First-principles data

Formula  Symmetry  Method  Result
tetragonal LaPtAl6  P4/mmm  r2SCAN meta-GGA  shear modulus 57.1 GPa; Young's modulus 143 GPa; Poisson ratio 0.25; density 5.27 g/cm³; hydrostatic bulk modulus 96.0 GPa; universal anisotropy index 0.16
trigonal FeInIrO6  P-31c  r²SCAN+U  shear modulus 77.5 GPa; Young's modulus 203 GPa; Poisson ratio 0.31; density 7.57 g/cm³; hydrostatic bulk modulus 172 GPa; universal anisotropy index 0.48
tetragonal CdBi2  I4122  r²SCAN+rVV10  shear modulus 8.2 GPa; Young's modulus 22.7 GPa; Poisson ratio 0.38; density 8.64 g/cm³; hydrostatic bulk modulus 31.9 GPa
tetragonal K2NpO4  I4/mmm  r²SCAN+rVV10  shear modulus 31 GPa; Young's modulus 81 GPa
hexagonal NbAu2  P6/mmm  r2SCAN meta-GGA  shear modulus 69.7 GPa; Young's modulus 187 GPa; Poisson ratio 0.34; density 15.7 g/cm³; hydrostatic bulk modulus 197 GPa; universal anisotropy index 1.1
cubic NbRuCu4  F-43m  r2SCAN meta-GGA  shear modulus 80.0 GPa; Young's modulus 213 GPa; Poisson ratio 0.33; density 9.83 g/cm³; hydrostatic bulk modulus 212 GPa; universal anisotropy index 0.22
orthorhombic NbIrGe  Pnma  r2SCAN meta-GGA  shear modulus 103 GPa; Young's modulus 271 GPa
La6PN4  Cmcm  r2SCAN meta-GGA  shear modulus 46.1 GPa; Young's modulus 117 GPa; Poisson ratio 0.27; density 6.56 g/cm³; hydrostatic bulk modulus 83.9 GPa; universal anisotropy index 0.13
Hf5Ge3  P63/mcm  r2SCAN meta-GGA  shear modulus 82.0 GPa; Young's modulus 206 GPa; Poisson ratio 0.26; density 12.2 g/cm³; hydrostatic bulk modulus 141 GPa; universal anisotropy index 0.17
triclinic C9H10N4O  P-1  r²SCAN+rVV10  shear modulus 5.0 GPa; Young's modulus 13.5 GPa; Poisson ratio 0.35; density 1.41 g/cm³; hydrostatic bulk modulus 10.5 GPa; universal anisotropy index 9.1
zircon-type ThGeO4  -  r2SCAN meta-GGA  shear modulus 56 GPa; Young's modulus 152 GPa
monoclinic Y2Mo2C3  C2/m  r2SCAN meta-GGA  shear modulus 106 GPa; Young's modulus 262 GPa